First-principles data

Crystal  Symmetry  System  Method  Remark  Result
monoclinic TiS$_{3}$ (001)/rock-salt KH (110) stack  -  -  r2SCAN+rVV10  -  W$_{sep}$ 0.30 J/m2; minimum distance across the interface d$_{min}$ 3.15 Å; interfacial dipole energy 1.34 eV
LaMg2SnN  P4/mmm  -  r2SCAN meta-GGA  -  E$_{f}$ -0.77 eV per atom
β-Ga$_{2}$O$_{3}$ (100) contacted by RuAl  -  -  r2SCAN with HSE06 band edges  this method failed its lab check  E$_{c}$ − E$_{F}$ at the interface 0.76 eV; E$_{F}$ − E$_{v}$ at the interface 3.42 eV
Ag$_{2}$CdSiSeTe$_{3}$  Cm, No. 8  -  DFT-LDA  without LO-TO splitting  highest-frequency Γ mode without LO–TO splitting 372 cm-1
SrCaBi$_{4}$  Pm, No. 6  -  r2SCAN+rVV10  -  hyperbolic spectral bandwidth Δ(ħω) 0.63 eV; mean imaginary dielectric constant ε₂ due to interband transitions at wavelengths of 800 to 2500 nm 28
K$_{2}$CoTiS$_{4}$  Fddd, No. 70  -  r2SCAN+rVV10  -  energy separation to the next valence band of the same spin 0.00 eV
Ca2CdSbBr3  P4/mmm  -  DFT (PBEsol)  -  incompressibility 35 GPa
SnI$_{2}$O$_{6}$F$_{2}$  -  Cl at the O position (site 1 of 3) in a sheet, site fraction 1/18  DFT (PBEsol)  -  net spin magnetization integrated over the cell 1 μB; highest spin moment of any atom 0.149 μB
NbOCl  R3m, No. 160  -  r2SCAN+rVV10  -  magnetic moment per atom 0.00 μ_B/atom
LiZrRhSn  F$\bar{4}$3m, No. 216  (001) plane strained biaxially by -1.5%  SevenNet-l3i5 (machine-learned potential)  -  average volume per atom 17.0 A^3/atom
BaMg$_{2}$GaSi  I4mm, No. 107  -  r2SCAN meta-GGA  -  energy of the highest-frequency phonon mode 35 meV
CoVO4  Cmcm  -  r2SCAN+U  -  distance to the convex hull 38 meV atom⁻¹; density ρ 4.52 g/cc
rhombohedral CsScC₂S₆  #148  in the CsAlC₂S₆ lattice  r2SCAN meta-GGA  without LO-TO splitting  highest-frequency Γ mode without LO–TO splitting 920 cm-1
Hf$_{5}$Zn  P$\bar{6}$2m, No. 189  -  DFT (PBEsol)  -  D(E) averaged from about 0.2 eV below to about 0.2 eV above E$_{F}$ 0.792 states/eV per atom; arithmetic mean of the Voigt and Reuss shear moduli 55.70 GPa; Young's modulus E in the Hill approximation 143.0 GPa; C$_{11}$ 183.1 GPa; C$_{12}$ 63.26 GPa; C$_{13}$ 75.93 GPa
La$_{8}$SiTe$_{4}$S$_{3}$  R$\bar{3}$m, No. 166  -  r2SCAN+rVV10  -  density ρ 6.03 g/cc; formation energy with respect to competing phases 13 meV atom⁻¹; cohesive energy E$_{c}$ 5.59 eV per atom; DOS at the Fermi level 0.47 per eV per atom
Mo$_{2}$VSi$_{2}$  P4/mbm, No. 127  -  PET-OMAD-S (machine-learned potential)  without LO-TO splitting  highest-frequency Γ mode without LO–TO splitting 499 cm-1